According to HSE06, AgInTe3Zn in Cm has a theoretical band gap of 1.02 eV.
According to HSE06, AgSSeY in P3m1 (-1% isotropic strain within the (0001) plane) has a theoretical band gap of 2.56 eV.
At the AM05 level, As2LaP2Sc3 in Cmmm (1:1 superlattice) shows a theoretical band gap of 0.00 eV.
At the r2SCAN+U level, F5O7V6 in C2 shows a theoretical band gap of 0.00 eV.